Calculated properties

[PBEsol, with HSE06's band energies] La3BiS6 in R-3: hole mobility weighted by the density-of-states effective mass to the power 3/2 = 32 cm²/(V s), μp in the basal plane of a uniaxial (tetragonal, trigonal or hexagonal) crystal = 6 cm²/(V s)